Compound  Space group  Theory  net magnetization [μB per atom]
KAgCl3  P21/c  HSEsol  0.00
LaBi2O4Cl  R-3m  r2SCAN  0.00
Sr2Mn4GeP3  P3m1  r2SCAN  0.07
copper tungsten selenide  P-42m  r2SCAN+rVV10  0.00
P2O2NH7  P1  r2SCAN+D4  0.00
K2AuInSb2  Pmm2  HSEsol  0.00
BaPbSi2O6  Cmcm  r2SCAN  0.00
MgIr7  Fm-3m  r2SCAN  0.00